Simulation summary

When Eu2FeH6 (Fm-3m) (-0.5% biaxial strain in the (001) plane) is calculated with HSE06, the maximum local spin moment is 6.875 μB, the E_strain is 0.214 meV/atom and the ⟨σ∥⟩ (tension positive) is -0.669 GPa.
When a C(O) center in Lu2 O6 W1 (P212121) (crystallographic site 4a located at 0.18, 0.64, 0.82) is calculated with r²SCAN with HSE06 band edges (remark: further charges may be stable), the 300 K emission peak width (FWHM) for capture of a VBM hole by the +1 charge state is 0.72 eV.
When a (100)-oriented surface of Cr2 Li1 Mo3 O12 (P-1) is calculated with the study of adsorption in HSE06 (starting from r²SCAN's structures), the E_ads of OH (HSE06) is 0.17 eV.
We ran r2SCAN on Ba1 Mg1 O8 Si2 Zn2 (P-3) and found that its theoretical energy gap is 4.5 eV.